DFT results

r²SCAN shifted to the HSE06 gap predicts that GeO (P212121, #19) has a calculated absorption onset energy minus bandgap of 0.03 eV, a direct absorption onset at α = 10 μm⁻¹ of 3.05 eV, an α at 589 nm (direct transitions only) of 5.1 per μm and an ideal solar cell efficiency for a 0.5 μm thick absorber with direct absorption only of 28.5 %. r²SCAN+U shifted to the HSE06 gap predicts that CrWO3 (P21/c) has a calculated absorption onset energy minus bandgap of 0.08 eV, a direct absorption onset at α = 10 μm⁻¹ of 1.96 eV, an α at 589 nm (direct transitions only) of 7.9 per μm and an ideal solar cell efficiency for a 0.5 μm thick absorber with direct absorption only of 29.2 %. r²SCAN+rVV10 shifted to the HSE06 gap gives RbMnAuTe2 (Cmme) a calculated absorption onset energy minus bandgap of 0.18 eV, a direct absorption onset at α = 10 μm⁻¹ of 2.86 eV, an α at 589 nm (direct transitions only) of 0.00 per μm and an ideal solar cell efficiency for a 0.5 μm thick absorber with direct absorption only of 10.4 %. r²SCAN shifted to the HSE06 gap gives Mn2InCr3Se8 (R-3m) a calculated absorption onset energy minus bandgap of 0.72 eV, a direct absorption onset at α = 10 μm⁻¹ of 2.02 eV, an α at 589 nm (direct transitions only) of 12 per μm and an ideal solar cell efficiency for a 0.5 μm thick absorber with direct absorption only of 14.1 %. r²SCAN shifted to the HSE06 gap predicts that V3AsTe3 (P63/m, #176) has a calculated absorption onset energy minus bandgap of 0.11 eV, a direct absorption onset at α = 10 μm⁻¹ of 0.52 eV, an α at 589 nm (direct transitions only) of 40 per μm and an ideal solar cell efficiency for a 0.5 μm thick absorber with direct absorption only of 0.8 %. r²SCAN+U shifted to the HSE06 gap gives Li3NiFe3O8 (R-3m) a calculated absorption onset energy minus bandgap of 0.69 eV, a direct absorption onset at α = 10 μm⁻¹ of 3.39 eV, an α at 589 nm (direct transitions only) of 0.00 per μm and an ideal solar cell efficiency for a 0.5 μm thick absorber with direct absorption only of 6.5 %. r²SCAN+U shifted to the HSE06 gap predicts that Ti3V2W(PO4)6 (R3) has a calculated absorption onset energy minus bandgap of 0.00 eV, a direct absorption onset at α = 10 μm⁻¹ of 1.43 eV and an ideal solar cell efficiency for a 0.5 μm thick absorber with direct absorption only of 23.3 %. r²SCAN+rVV10 shifted to the HSE06 gap predicts that RbReCl4 (Cmcm) has a calculated absorption onset energy minus bandgap of 0.03 eV, a direct absorption onset at α = 10 μm⁻¹ of 1.80 eV, an α at 589 nm (direct transitions only) of 0.34 per μm and an ideal solar cell efficiency for a 0.5 μm thick absorber with direct absorption only of 20.0 %.